| Formula | Symmetry | Case | Theory | Remark | Result |
|---|---|---|---|---|---|
| VIn17Al18P36 | No. 6 | - | PBEsol | - | volumetric mass density 3.68 g/cm³; energy above the lowest-energy combination of other phases 44 meV per atom |
| BaIrIn4 | Pmma | - | r2SCAN + spin-orbit coupling | The undoped crystal's own electrons and holes change the coefficient by 10 μV/K or more up to 10²⁰ per cm³ at 300 K, up to 10²¹ at 600 K and up to 10²¹ at 900 K, and the second set's often at heavier doping and lower temperature too. Those values hang on the overlap, and on giving electrons and holes the same relaxation time. HSE06 gives these bands no gap | Sc (undoped, 300 K) 6 μV K⁻¹; Sc (undoped, 600 K) 11 μV K⁻¹; Sc (undoped, 900 K) 13 μV K⁻¹ |
| IrBi2 | Pnnm | 193Ir Mössbauer spectrum | r2SCAN+rVV10 | - | δIS (Ir, rel. to Ir metal) -0.44 mm/s |
| BaCu2BS4 | No. 121 | - | r2SCAN | - | C11 118 GPa; C12 77.1 GPa; C13 54.2 GPa; C33 84.0 GPa; C44 28.6 GPa; C66 55.2 GPa |
| quartz-type BAsO4 | - | at 300 kelvin | r2SCAN | - | a-axis lattice thermal conductivity of a single 100 nm grain 5.0 W/(m·K); b-axis lattice thermal conductivity of a single 100 nm grain 5.0 W/(m·K); intragrain lattice thermal conductivity along c for a grain size of 100 nm 8.7 W/(m·K) |
| CaCo2Ga | R-3m | - | r2SCAN | - | average QTAIM charge of Ca 1.38 e; average QTAIM charge of Co -0.54 e; average QTAIM charge of Ga -0.30 e |
| ordered ZnTe0.5Se0.5 | No. 156 | N on the Te site, under the most favorable growth conditions for the defect | r2SCAN+rVV10 with HSE06 band edges | - | formation energy at the VBM for charge state 0 2.06 eV; formation energy at the VBM for charge state -1 2.14 eV |
| Fe3Sb(PO4)6 | No. 146 | - | r2SCAN+U | - | total spin mag. moment incl. SO coupling 9.00 μB per formula unit |
| CuGaW2O8 | No. 15 | - | r2SCAN | - | formation energy per atom -2.0 eV/atom |
| rutile GeO2 | No. 136 | Br hopping between interstitial positions, charge state +1 | HSE06 | - | migration barrier along [0 0 1] 0.84 eV |
| (101)-oriented Ca5PdAg4 surface | No. 123 | 7.1-Å-thick slab | PBEsol | - | surface energy per unit area 0.8 J/m2 |
| Sr2Pd4AgGe3 | P-4m2 | - | r2SCAN | - | volume-specific absorption cross-section σ_abs/V of a small sphere in H₂O (400–700 nm) 32 μm²/μm³; volume-specific absorption cross-section σ_abs/V of a small sphere in H₂O (700–1350 nm) 5.8 μm²/μm³ |
| (010)-oriented Ba3Zn2P4 surface | No. 12 | 4.3-Å-thick slab | PBEsol | - | E_vac − E_CBM 2.0 eV |
| Ca2CdP2 | No. 36 | electron transport | HSE06 + spin-orbit coupling | - | S at carrier concentration 1e+18 cm⁻³ and T = 600 K -588 μV K⁻¹; S at carrier concentration 1e+19 cm⁻³ and T = 600 K -392 μV K⁻¹; S at carrier concentration 1e+20 cm⁻³ and T = 600 K -210 μV K⁻¹; S at carrier concentration 1e+21 cm⁻³ and T = 600 K -79 μV K⁻¹ |
| Y6Ir5Ag | No. 71 | - | r2SCAN | - | L* value 75; a* value 7; color parameter b* 14; metric chroma C*ab 16 |
| PdRuF6 | R-3 | Os substituting for Ru, 1 in 4 | r2SCAN+rVV10 | - | maximum spin magnetic moment on a single atom 1.437 Bohr magnetons |